Q: What does r2SCAN+rVV10 give for tetragonal NaAg2TaTe4 [I-42m]?
A: The theoretical direct band gap is 1.61 eV.

Task: estimate the DFT-r2SCAN result for cubic Ba2BiMgO6 [Fm-3m].
Answer: largest atomic magnetic moment 0.17 Bohr magnetons, μ0M 0.08 T, magnitude of the spin polarization at the Fermi level 100 % and energy advantage of parallel spin alignment over the best alternative arrangement 8 meV per magnetic atom

Task: estimate the DFT-r2SCAN result for cubic Th3CdN [Pm-3m].
Answer: ΔEf -0.7 eV per atom

Experimentally, PbGeO3 (phase not stated) has an optical gap of 3.94 eV (powder, nanostructure, flower-like microstructures of nanorods 100-300 nm wide, optical absorption edge).
Task: estimate the DFT-HSE06 result for PbGeO3 [Pm-3m].
Answer: theoretical Eg 0.9 eV

Task: estimate the PET-OMAD-S (machine-learned potential) result for Heusler NbRu2Al (under an applied pressure of 6 GPa).
Answer: GH 134.6 GPa, E_Hill 343.6 GPa, C11 437.2 GPa, C12 165.5 GPa, C44 133.8 GPa and νH 0.276

Q: What does PBE-D3(BJ) give for the BPO4 GME framework at T = 310 K and p = 6 bar?
A: The energy relative to quartz is 11.3 kJ/mol per T.

Task: estimate the DFT-PBEsol result for a neutral As interstitial in GaAs (32-atom supercell).
Answer: maximum site-projected spin moment 0.104 Bohr magnetons

Task: estimate the DFT-r2SCAN result for CaPd2Si2 [I4/mmm].
Answer: mean atomic volume 17 Å³/atom

Task: estimate the DFT-r2SCAN result for tetragonal Ni6GeS2 [I4mm] (remark: the magnetic order is undecided).
Answer: largest atomic magnetic moment 0.33 Bohr magnetons, μ0M 0.00 T, magnitude of the spin polarization at the Fermi level 0.0 % and energy advantage of parallel spin alignment over the best alternative arrangement -2 meV per magnetic atom

Task: estimate the GW (G0W0 from r2SCAN) result for CsLiBeCl4 [I-4] (start: r²SCAN).
Answer: theoretical Eg 9.1 eV

Q: What does DFT-r2SCAN give for orthorhombic LaCuO3 [Imma]?
A: The net spin moment is 0.0 Bohr magnetons per atom.

Q: What does DFT-r2SCAN give for tetragonal TaMoN [P4/nmm]?
A: The ΔEf is -0.9 eV per atom.

Q: What does DFT-r2SCAN give for triclinic K3SbS2F4 [P1]?
A: The mean atomic volume is 22 Å³/atom.

Q: What does DFT-PBE give for Al (+1.5% biaxial strain in (001), no Poisson relaxation)?
A: The (ρλ)_ab is 4.899 10⁻¹⁶ Ω m² and the out-of-plane (c-axis) ρλ product is 5.051 10⁻¹⁶ Ω m².

Q: What does DFT-r2SCAN give for orthorhombic RbMgAlF6 [Imma]?
A: The ρ is 3.37 g cm⁻³, the formation energy with respect to competing phases is -20 meV per atom and the cohesion energy is 4.99 eV per atom.

Q: What does DFT-r2SCAN give for tetragonal PtIn4Te2 [I4/mcm]?
A: The ρ is 8.16 g cm⁻³, the formation energy with respect to competing phases is 265 meV per atom, the cohesion energy is 3.10 eV per atom and the density of states at the Fermi level is 0.49 per eV per atom.

Task: estimate the r2SCAN+rVV10 result for tetragonal RbCaBi [P4/nmm].
Answer: ρ 4.40 g cm⁻³, formation energy with respect to competing phases -84 meV per atom and cohesion energy 2.75 eV per atom

Q: What does r2SCAN+D3 give for trigonal Cu6I5Br [P3m1]?
A: The ρ is 5.97 g cm⁻³ and the formation energy with respect to competing phases is 7 meV per atom.

Q: What does r2SCAN+rVV10 give for monoclinic LaTh2PS4 [P2_1/c]?
A: The net spin moment is 0.0 Bohr magnetons per atom.

Task: estimate the DFT-r2SCAN result for tetragonal EuZn2Si2 [I4/mmm].
Answer: shear modulus of elasticity 47 GPa

Q: What does r2SCAN+U give for orthorhombic Ca2CrVO6 [Ima2]?
A: The max. AM spin splitting is 0.06 eV, the average altermagnetic (AM) splitting of opposite-spin bands is 0.011 eV and the energy gain of the most stable altermagnetic configuration over the lowest non-altermagnetic one is 0.2 meV per magnetic atom.

Q: What does DFT-PBEsol give for trigonal Na2U3F12 [P3]?
A: The ρ is 6.88 g cm⁻³ and the density of states at the Fermi level is 0.95 per eV per atom.

Q: What does PBE+D4 give for 2H-SiC [P63mc] (+0.8% biaxial strain in the (11-20) plane)?
A: The E(ε) − E(0) is 2.178 meV per atom and the mean in-plane stress (negative in compression) is 4.342 GPa.

As measured, Zr (phase not stated) has a Debye temperature of 290 K (5 K, calorimetric).
Q: What does DFT-r2SCAN give for face-centered cubic Zr?
A: The θD from elastic constants is 267.2 K.